Calculated properties

compound  space group  case  theory  remark  result
HfTaNb4B8  C2/m  +1.5% biaxial strain in the (001) plane  r2SCAN  -  D(E) averaged from about 0.4 eV below to about 0.4 eV above E_F 0.246 states/eV per atom; E_strain 9.586 meV/atom; average in-plane normal stress (+ tensile, − compressive) 9.493 GPa
tetragonal ZrNbMo2Cr4C4  No. 107  at 5 GPa  MS1  -  D(E) averaged from about 0.4 eV below to about 0.4 eV above E_F 0.580 states/eV per atom
triclinic SrAg3Ga9  No. 2  neutral missing Ga atom (10-fold site), 26-atom cell  PBEsol  -  D(E) averaged from about 0.4 eV below to about 0.4 eV above E_F 0.327 states/eV per atom
orthorhombic AuLi2  No. 62  -  LDA  -  D(E) averaged from about 0.4 eV below to about 0.4 eV above E_F 0.315 states/eV per atom
orthorhombic Sc5Si2Sb  No. 69  neutral Si antisite on the Sb site, 32-atom cell  HISS  -  D(E) averaged from about 0.4 eV below to about 0.4 eV above E_F 0.816 states/eV per atom
hexagonal Ti2AlN  No. 194  F at the N position, 1 in 8  r2SCAN  -  D(E) averaged from about 0.4 eV below to about 0.4 eV above E_F 0.447 states/eV per atom
orthorhombic InGaAlSb3  No. 38  -  TM  -  D(E) averaged from about 0.4 eV below to about 0.4 eV above E_F 0.346 states/eV per atom
L12 PdCu3  Pm-3m  In substituting for Cu, 1 in 24  r2SCAN+rVV10  -  D(E) averaged from about 0.4 eV below to about 0.4 eV above E_F 0.289 states/eV per atom
Sn5Te7  P-3m1  P substituting for Te (site 1 of 4), 1 in 21  rev-vdW-DF2  -  D(E) averaged from about 0.4 eV below to about 0.4 eV above E_F 0.491 states/eV per atom
monoclinic Nb2CoPd3  No. 5  -  r2SCAN  -  D(E) averaged from about 0.4 eV below to about 0.4 eV above E_F 0.802 states/eV per atom; Hill-averaged shear modulus G_H 64.88 GPa; Young's modulus E in the Hill approximation 176.4 GPa; frequency of the highest optical mode at Γ in the computed cell 249.3 1/cm; isotropic Poisson ratio (VRH) 0.360; polycrystalline P-wave velocity 5.319 km/s
triclinic CrNi2S4  No. 2  on the lattice of CrV2S4  PBEsol  -  D(E) averaged from about 0.4 eV below to about 0.4 eV above E_F 0.679 states/eV per atom; maximum spin magnetic moment on a single atom 1.857 μB
purple plague (AuAl2)  Fm-3m  Sc substituting for Au, 1 in 16  r2SCAN+SOC  doubtful  D(E) averaged from about 0.4 eV below to about 0.4 eV above E_F 0.277 states/eV per atom
Ca2IrSi  R3m  neutral Ca vacancy (site 2 of 2), 28-atom cell  PBEsol  -  D(E) averaged from about 0.4 eV below to about 0.4 eV above E_F 0.736 states/eV per atom
Pt9CuSn2  P4/mmm  Ag substituting for Pt (site 4 of 4), 1 in 18  HSEsol  -  D(E) averaged from about 0.4 eV below to about 0.4 eV above E_F 0.488 states/eV per atom
Mg2RhAl3  P63/mmc  neutral Mg-on-Rh antisite, 36-atom cell  r2SCAN  -  D(E) averaged from about 0.4 eV below to about 0.4 eV above E_F 0.331 states/eV per atom
W4ReMo3Sn4  Amm2  -  SG4  -  D(E) averaged from about 0.4 eV below to about 0.4 eV above E_F 0.431 states/eV per atom
Nb2Mn3Al  P63/mmc  Ta substituting for Nb, 1 in 12  r2SCAN  -  D(E) averaged from about 0.4 eV below to about 0.4 eV above E_F 0.956 states/eV per atom; spin polarisation in the vicinity of the Fermi level -5.46 %; cell spin magnetic moment 27.89 μB; maximum spin magnetic moment on a single atom 2.482 μB
HfWTiN3  P-3m1  -  r2SCAN+D3(BJ)  -  D(E) averaged from about 0.4 eV below to about 0.4 eV above E_F 0.435 states/eV per atom
hexagonal NbAu2  No. 191  Pd at the Nb position, 1 in 9  r2SCAN  -  D(E) averaged from about 0.4 eV below to about 0.4 eV above E_F 0.421 states/eV per atom
Ti2CrIr  P4/mmm  Pt substituting for Ir, 1 in 8  vdW-DF2  doubtful: the result may owe much to the strain of another method's geometry  D(E) averaged from about 0.4 eV below to about 0.4 eV above E_F 0.892 states/eV per atom; spin polarisation in the vicinity of the Fermi level -9.88 %; cell spin magnetic moment 1.638 μB; maximum spin magnetic moment on a single atom 0.269 μB
trigonal NpH3  No. 164  +3.6% biaxial strain in the (0001) plane, other dimensions held  r2SCAN  -  D(E) averaged from about 0.4 eV below to about 0.4 eV above E_F 0.546 states/eV per atom; E_strain 17.14 meV/atom; average in-plane normal stress (+ tensile, − compressive) 6.590 GPa
tetragonal SrNiRuSi2  No. 119  -  TM  -  D(E) averaged from about 0.4 eV below to about 0.4 eV above E_F 0.431 states/eV per atom
Sr5EuMg2Ag4  I4/mmm  -  r2SCAN  -  D(E) averaged from about 0.4 eV below to about 0.4 eV above E_F 1.015 states/eV per atom; spin polarisation in the vicinity of the Fermi level 26.35 %; Hill-averaged shear modulus G_H 12.80 GPa; Young's modulus E in the Hill approximation 33.20 GPa; elastic tensor component C11 46.84 GPa; elastic tensor component C12 15.60 GPa
trigonal Sc3Zn2Ga  No. 164  Ti at the Sc position (8-fold site), 1 in 18  PBEsol  -  D(E) averaged from about 0.4 eV below to about 0.4 eV above E_F 0.728 states/eV per atom